DFT results

r²SCAN predicts that cubic ScZr6N8 in Fm-3m, No. 225 has a lattice-mismatch strain for the best symmetry-conserving match to a diamond(001) substrate of 21.6 %, a minimum matching area A_min on diamond(001) for a misfit tolerance of 2% of 82 Å², an epitaxial strain on diamond (001) (best simple symmetry-preserving lattice match) of 21.6 % and a misfit strain for the best simple match to diamond(001) of 21.6 %.